Compound; Space group; Case; Method; Remark; Result
Ca6Si2O; Fm-3m, cubic; -; r²SCAN; -; "nearest neighbours (Ca–O) 2.35 Å; nearest neighbours (Ca–Si) 3.37 Å"
GaBNSb; P3m1; at 3 GPa; r²SCAN+rVV10; -; density of states within about 0.4 eV of the Fermi level 0.135 states/eV per atom
MgGe2O5; C2/c; -; r²SCAN; "has imaginary modes; without LO-TO splitting"; top optical phonon 895 cm-1
Au5Sn4Sb; R-3m, rhombohedral; -; r²SCAN; -; "density 11.40 g/cm³; energy above competing phases 37 meV/atom; cohesive energy 3.35 eV/atom; states at Fermi level 0.45 per eV per atom"
Gd3IO8; Cmcm, orthorhombic; -; r²SCAN; -; mean electron mass 0.87 m_e
double perovskite Ba2MgMoO6; -; V_{Ba} defect; r²SCAN with HSE06 band edges; further charges may be stable; "transition level above valence band (+2/-1) 0.95 eV; transition level below conduction band (+2/-1) 2.50 eV; transition level above valence band (-1/-2) 1.01 eV; transition level below conduction band (-1/-2) 2.44 eV"
La5Ni2As; I4/mcm, tetragonal; -; r²SCAN; -; "unscreened plasma energy of free electrons 2.30 eV; least unscreened plasma energy over polarisations 1.65 eV; lowest plasmon 10.85 eV; plasmonic quality −ε1/ε2 at 633 nm 0.15; sunlight absorbed by an opaque piece 40 %; daylight through a 10 nm film 27 %"
CsHg2F8; Immm, orthorhombic; -; r²SCAN; -; calculated band gap 0.0 eV
Cd6Se5Te; P-3m1, trigonal; -; HSE; doubtful: it includes the strain energy of another functional's geometry; energy of formation -0.6 eV/atom
RbClF2; P63/mmc; -; r²SCAN+SOC; -; "valence spin splitting 0.00 meV; valence spin splitting coefficient α 0.00 eV Å; conduction spin splitting 0.00 meV; conduction spin splitting coefficient α 0.00 eV Å"
Ta3Rh2Ir; P4/mmm, tetragonal; -; r²SCAN; -; "interband ε2 (3 eV) 23; interband ε2 (5 eV) 13"
CsCaInS3; Pnma, orthorhombic; -; r²SCAN with the gap of HSE06, with independent particles; -; "film's extinction coefficient k at 193 nm 1.32; film's refractive index n at 193 nm 2.35"